GGA-PBEsol run on LuY2Na3S6 (C2/m) finished: average electronic part of the relative permittivity = 5.430, linear CTE α_avg (300 K) = 17.13 ppm/K, thermodynamic Grüneisen parameter γ_th at 300 K = 1.403, molar heat capacity at constant pressure and 300 K = 284.6 J/(mol K), S_298.15 = 370.7 J/(mol K), directionally averaged long-wavelength refractive index = 2.330
GGA-PBEsol run on Al2AgCuS4 (I-4) finished: average electronic part of the relative permittivity = 6.547, linear CTE α_avg (300 K) = 5.761 ppm/K, thermodynamic Grüneisen parameter γ_th at 300 K = 0.748, molar heat capacity at constant pressure and 300 K = 175.04 J/(mol K), S_298.15 = 231.20 J/(mol K), directionally averaged long-wavelength refractive index = 2.559